Computed values

* Pt2Au (Immm): DFT-r2SCAN electron-phonon coupling constant λ 0.472, electrons' mean free path at 300 K 8.030 nm
* cubic Co1 Mg1 Ru1 Si1 (F-43m, no. 216): DFT-r2SCAN electron-phonon coupling constant λ 0.144, electrons' mean free path at 300 K 24.88 nm
* orthorhombic Be1 Ta1 (Cmcm, no. 63): DFT-PBEsol electron-phonon coupling constant λ 0.589, electrons' mean free path at 300 K 3.607 nm
* cubic Ba1 Mg1 Sr2 (Fm-3m, no. 225): DFT-r2SCAN (remark: doubtful: two programs disagree under PBEsol) electron-phonon coupling constant λ 0.224
* cubic In2 Ir1 Li1 (Fm-3m, no. 225): DFT-r2SCAN electron-phonon coupling constant λ 0.409, electrons' mean free path at 300 K 11.59 nm
* orthorhombic C1 Nb3 (Cmcm, no. 63), lattice parameters set to V3C values: DFT-r2SCAN electron-phonon coupling constant λ 0.526, electrons' mean free path at 300 K 6.542 nm
* orthorhombic C1 Hf1 N2 Ti2 (Imm2, no. 44), lattice parameters set to Ti2NbCN2 values: DFT-PBEsol electron-phonon coupling constant λ 0.497, electrons' mean free path at 300 K 6.548 nm
* CaAg2In (Fm-3m), on the lattice of YAg2In: DFT-r2SCAN (remark: doubtful) electron-phonon coupling constant λ 0.625, electrons' mean free path at 300 K 7.328 nm